Compound	Space group	Theory	Remark	Result
NaLi5Cl3Br3	P1	hybrid DFT (HSE06)	-	unit-cell volume 290.5 Å³; number of formula units Z 1; volume per atom 24.21 Å³
wurtzite MgTe	P63mc	DFT-PBE	doubtful	unit-cell volume 137.9 Å³; number of atoms in the cell 4; volume per atom 34.47 Å³
Ti2MnS6	C2/m	rVV10	-	unit-cell volume 344.3 Å³; number of atoms in the cell 18
InNa2AgO2	I4mm	PBE+D3	-	unit-cell volume 209.0 Å³; number of atoms in the cell 12
TaMo	Fd-3m, no. 227	DFT-PBEsol	-	unit-cell volume 261.2 Å³; number of atoms in the cell 16
MgNiCuSn	F-43m	r2SCAN+rVV10	-	unit-cell volume (Z = 4) 236.5 Å³
Sc<sub>2</sub>In<sub>2</sub>N<sub>3</sub>	R-3m, no. 166	DFT (r2SCAN)	-	unit-cell volume (hexagonal axes) 284.6 Å³; number of atoms in the cell 21
B2 YAu	Pm-3m	rSCAN	-	unit-cell volume 46.16 Å³; number of atoms in the cell 2
1T-VSe<sub>2</sub>	-	DFT (r2SCAN)	-	unit-cell volume (3 atoms) 64.74 Å³
Mn<sub>3</sub>Fe<sub>3</sub>Si<sub>2</sub>P	P-62m, no. 189	DFT (r2SCAN)	-	unit-cell volume 105.9 Å³; number of atoms in the cell 9
face-centered cubic Ag	-	DFT-PBE	doubtful	unit-cell volume 71.34 Å³; number of atoms in the cell 4
Mg<sub>2</sub>YSbO<sub>6</sub>	R3, no. 146	SevenNet-0 (machine-learned potential)	-	unit-cell volume (hexagonal axes, 30 atoms) 363.9 Å³